{"compound": "FeCrO4F", "space_group": "C2/c", "method": "r2SCAN+U", "magnetic moment [μB/atom]": 0.00}
{"compound": "orthorhombic TiRu6Ga5", "space_group": "Cmmm", "method": "DFT-r2SCAN", "magnetic moment [μB/atom]": 0.00}